Simulation summary

Within PET-OMAD-S (machine-learned potential), TaWCN in P3m1 is found to have a unit cell volume of 51.02 Å³, a number of formula units Z of 1 and a volume per atom of 12.76 Å³.

Hf2Ta3Sb4 in Cm was studied in r2SCAN meta-GGA, where its volume of the conventional unit cell (18 atoms) equals 399.7 Å³.

Within r2SCAN meta-GGA, Si2(CN2)N2 in Aea2 is found to have a volume of the unit cell of 368.2 Å³, a number of atoms in the cell of 28 and a volume per atom of 13.15 Å³.

bismuth oxyselenide (Bi2O2Se) in I4/mmm was studied in DFT (PBEsol), where its cell volume (10 atoms) equals 182.6 Å³ and its volume per atom equals 18.26 Å³.

Within r2SCANh, Ag8Cd16Ga7AsS32 in Cm is found to have a unit-cell volume (Z = 2) of 3016 Å³.

Sc3Al in Pm-3m was studied in r2SCAN meta-GGA, where its volume of the unit cell (4 atoms) equals 87.56 Å³.

YAgS2 in C2/m was studied in DFT (PBEsol), where its unit cell volume equals 356.3 Å³ and its number of atoms in the cell equals 16.

Within PBE+D3, γ-copper monoiodide in F-43m is found to have a conventional cell volume of 223.7 Å³, a number of formula units Z of 4 and a volume per atom of 27.96 Å³.